Simulation summary

Cu$_{3}$ScTe$_{3}$ (R-3, #148); r²SCAN; energy above hull 48 meV/atom; cohesive energy 3.73 eV/atom; density 6.50 g/cm³; formation energy with spin-orbit coupling -0.506 eV/atom
LiTa$_{3}$Ir$_{4}$Sb$_{4}$ (I-42m, #121), Ir-193 Mossbauer data; r²SCAN; isomer shift against Ir metal (Ir) 0.56 mm/s